First-principles data

Formula & Symmetry & Case & Method & Remark & Result \\
\hline
Sc$_{2}$TiTa$_{2}$N$_{5}$ & R$\bar{3}$m, #166 & - & r2SCAN & the magnetic order is undecided & largest local moment 0.50 μ_B; saturation magnetisation μ_0M_s 0.09 T; absolute DOS spin polarization at E$_{F}$ 38 %; ferromagnetic stabilization energy relative to the lowest competing magnetic order 1 meV per magnetic atom \\
Ag$_{2}$FeF$_{6}$ & P4$_{2}$/mnm, #136 & - & r2SCAN+U & - & magnetic moment per atom 0.44 Bohr magnetons per atom \\
Na5PaS5 & C2/m & at 300 K & r2SCAN & - & cubic-to-harmonic force ratio in percent at classical thermal displacements 21; percentage share of four-phonon interactions in the scattering of heat-conducting phonons 11; percentage of κ$_{lat}$ carried by phonon coherences 8 \\
MnSn$_{2}$F$_{6}$ & C2/c, #15 & - & r2SCAN+U & - & m$_{e}$* (DOS) 0.53 mₑ; N$_{C}$ (300 K) 9.7e+18 per cm³; energy distance to the next-lowest conduction band with the same spin orientation 1.37 eV; energy distance to the bottom of the conduction band of opposite spin 0.17 eV; hole effective mass 1.8 mₑ; effective hole mass for density of states calculations 1.5 mₑ \\
Y$_{3}$FeSn & Pm$\bar{3}$m, #221 & - & r2SCAN & - & calculated band gap E$_{g}$ 0.00 eV \\
Li$_{2}$La$_{3}$In$_{4}$ & C2/m, #12 & - & r2SCAN & - & La 5d partial density of states at the Fermi level per eV per La atom 0.44; La 4f partial density of states at the Fermi level per eV per La atom 0.027; In 5s partial density of states at the Fermi level per eV per In atom 0.010; In 5p partial density of states at the Fermi level per eV per In atom 0.10 \\
Na2CeF6 & P321 & - & r2SCAN & - & ab-plane hole mass 12 mₑ; m$_{h}$* (∥ c) 2.5 mₑ \\
Y$_{2}$Ru$_{5}$GeSi$_{2}$ & P4/mbm, #127 & - & r2SCAN & - & main component V$_{zz}$ of the EFG tensor at Y -9.57 ×10²¹ V/m²; quadrupole asymmetry parameter for yttrium 0.95; main component V$_{zz}$ of the EFG tensor at Ge 8.50 ×10²¹ V/m²; quadrupole asymmetry parameter for germanium 0.00; size of the Ge NMR quadrupolar coupling C$_{Q}$ 40.3 MHz; highest-frequency Ge NQR line 6.71 MHz \\
Y3Hf2N5 & R-3m & - & r2SCAN & - & B$_{0}$ 212 GPa \\
Y2Pd9Zn & P4/mmm & - & r2SCAN & - & plasma energy ħω_p 3.43 eV; root-mean-square Fermi velocity 3.01 ×10⁵ m/s; figure of merit ρ$_{0λ}$ 15.7 ×10⁻¹⁶ Ω m²; ω$_{p}$,min 2.59 eV; highest plasma frequency ω$_{p}$ in any direction 3.79 eV; resistivity–mean free path product along the best axis 13.8 ×10⁻¹⁶ Ω m² \\
MgNiP$_{4}$O$_{12}$ & C2/c, #15 & - & r2SCAN+U & without LO-TO splitting & top zone-centre optical mode 1342 1/cm \\
lanthanum(III) sulfide & Pnma, #62 & holes & HSE06+SOC & - & maximum power factor divided by relaxation time at room temperature 12 ×10¹⁰ W/(m K² s); maximum power factor divided by relaxation time at 600 K 24 ×10¹⁰ W/(m K² s); maximum power factor divided by relaxation time at 900 K 31 ×10¹⁰ W/(m K² s) \\